chalcopyrite CdSnAs2 in I-42d by SG4 → lowest zone-center optical phonon frequency (negative if imaginary) 34.52 1/cm
Sc4In2N in I4/mmm by MACE-MPA-0 (machine-learned potential) → lowest zone-center optical phonon frequency (negative if imaginary) 74.64 1/cm
Sc3Sb2 in R-3m, keeping the Sc3Bi2 lattice by r²SCAN → lowest zone-center optical phonon frequency (negative if imaginary) 45.82 1/cm
In3Ga2P2Sb3 in C2, -1.6% biaxial strain in the (010) plane by r²SCAN → lowest zone-center optical phonon frequency (negative if imaginary) 60.88 1/cm